Simulation summary

Task: estimate the PET-MAD-S 1.6 (machine-learned potential) result for LiP in P21/c, No. 14.
Answer: unit cell volume (Z = 8) 249.7 Å³

Task: estimate the HSE06 hybrid DFT result for Pd3Sb2 in Ibam, No. 72.
Answer: unit cell volume 378.0 Å³ and number of formula units Z 4